At the DFT-r2SCAN level, CuNb2PS2 [P-6m2] shows a cell volume of 195.0 Å³ and a number of atoms in the cell of 12.

At the r²SCAN+rVV10 level, Pd5Br2Cl8 [P-1] shows a cell volume of 339.3 Å³, a number of formula units Z of 1 and a volume per atom of 22.62 Å³.

According to DFT-r2SCAN, the calcium silver tin sulfide CaAg2SnS4 [I222] has a conventional cell volume (Z = 2) of 379.4 Å³.

According to PET-MAD-S 1.6 (machine-learned potential), intermetallic Pt2Al3 [I4/mmm] has a cell volume of 147.6 Å³, a number of formula units Z of 2 and a volume per atom of 14.76 Å³.

According to PBE+U, intermetallic GdPd3Ga2 [P6/mmm] has a unit cell volume of 331.2 Å³ and a number of formula units Z of 3.

At the DFT-r2SCAN level, the sodium cobalt manganese oxide Na2CoMnO4 [P2/m] shows a volume of the conventional unit cell (Z = 1) of 79.12 Å³.

According to r²SCAN+rVV10, Pb2ZrTiO6 [I4mm] (remark: doubtful: it relaxed to a cell whose proportions differ from the given one's by over 8%) has a unit cell volume of 267.6 Å³ and a number of atoms in the cell of 20.

At the DFT-r2SCAN level, LiMgPO4 [Cmcm] shows a unit-cell volume of 270.8 Å³ and a number of atoms in the cell of 28.

According to PET-MAD (a learned potential that was trained on r²SCAN), at its own relaxed structure and not DFT's, L21 Ru2TiGe has a volume of the conventional unit cell (Z = 4) of 221.3 Å³.

According to SevenNet-0 (machine-learned potential), intermetallic TaTi4Al5 [P4/mmm] has a cell volume V (Z = 1) of 163.6 Å³.

According to DFT-r2SCAN, MgIr3 [Cmmm] has a cell volume of 115.3 Å³ and a number of formula units Z of 2.

At the DFT-r2SCAN level, intermetallic Cu3Au3Al2 [Immm] shows a unit-cell volume of 234.7 Å³ and a number of formula units Z of 2.

According to OFR2, CuH [P63mc] has a unit cell volume of 31.04 Å³ and a number of formula units Z of 2.

According to r²SCAN+rVV10, CsRbMgCd2Te4 [Pbam] has a volume of the conventional unit cell (36 atoms) of 1322 Å³.

At the DFT-r2SCAN level, LiTlCuFeSe3 [Pma2] shows a unit cell volume (Z = 2) of 322.7 Å³.

At the DFT-PBEsol level, the aluminum tin selenide Al2SnSe [I-42d] shows a volume of the unit cell of 426.8 Å³ and a number of atoms in the cell of 16.

At the LAK level, Mo2As2O [R-3m] shows a unit-cell volume (hexagonal axes) of 311.7 Å³, a number of atoms in the cell of 15 and a volume per atom of 20.78 Å³.

According to r²SCAN+D3(BJ)-ATM, the yttrium indium oxide Y6In3O2 [I4/mmm] has a unit cell volume (Z = 2) of 535.8 Å³.

At the DFT-HSE06 level, intermetallic TiPdPtIn [F-43m] shows a unit-cell volume of 262.9 Å³ and a number of atoms in the cell of 16.

At the MACE-MPA-0 (machine-learned potential) level, VFe8 [I4/mmm] shows a conventional cell volume (18 atoms) of 215.4 Å³.

At the HSEsol level, K7La5H2O10 [C2/m] shows a volume of the unit cell of 1761 Å³ and a number of atoms in the cell of 96.

According to DFT-r2SCAN, the zirconium iridium silicide Zr2Ir3Si5 [Ibam] has a unit cell volume (Z = 4) of 627.2 Å³ and a volume per atom of 15.68 Å³.

At the DFT-HSE06 level, the zirconium tantalum niobium germanide Zr2TaNbGe2 [Immm] shows a conventional cell volume (12 atoms) of 222.1 Å³ and a volume per atom of 18.50 Å³.

According to DFT-r2SCAN, intermetallic WMo2Mn [F-43m] has a unit cell volume (Z = 4) of 231.3 Å³.